[r2SCAN+rVV10] KEuGeSe4 (P21/m): total magnetic moment per formula unit = 0.00 μB
[r2SCAN+rVV10] Pt2Se3 (R-3m): net magnetic moment = 0.00 μB/formula unit